Q: What does PBEsol+DMFT give for ordered Al₀.₅In₀.₅Ni (space group P6₃/mmc, #194)?
A: The electronic heat capacity coefficient is 2.394 mJ/(mol K²).

Task: estimate the PBEsol+DMFT result for LuNi₄Ga₂Al (space group R3̄m, #166).
Answer: electronic heat capacity coefficient 8.904 mJ/(mol K²)

Task: estimate the PBEsol+DMFT result for Cd3Cu3S2Se4 (space group P-3m1).
Answer: electronic heat capacity coefficient 10.80 mJ/(mol K²)

Q: What does PBEsol+DMFT give for VFe₂Pt₂ (space group C2/m, #12) (+2% uniaxial strain along [010], other dimensions held)?
A: The electronic heat capacity coefficient is 59.10 mJ/(mol K²).

Q: What does PBEsol+DMFT give for Ni2Ge (space group P63/mmc)?
A: The electronic heat capacity coefficient is 5.508 mJ/(mol K²).

Q: What does PBEsol+DMFT give for a sheet of nickel diselenide (NiSe₂) (space group P3̄m1, #164) (1 layer)?
A: The electronic heat capacity coefficient is 3.177 mJ/(mol K²).

Task: estimate the PBEsol+DMFT result for Co₂HfGe₂ (space group I4/mmm, #139).
Answer: electronic heat capacity coefficient 9.940 mJ/(mol K²)

Task: estimate the PBEsol+DMFT result for Ta2MoN3 (space group R32).
Answer: electronic heat capacity coefficient 6.336 mJ/(mol K²)